PET-OMat-S+D3(BJ) (machine-learned potential) run on AgHg2TlTe4 in I-42m finished: lowest optical phonon at the zone centre (negative if imaginary) = 19.74 cm⁻¹, mean lattice thermal conductivity at 300 K = 0.809 W/(m K), lattice thermal conductivity across the c axis at 300 K = 0.831 W/(m K), lattice thermal conductivity along the c axis at 300 K = 0.764 W/(m K), mean lattice thermal conductivity at 300 K with a single isotope of each element = 0.810 W/(m K)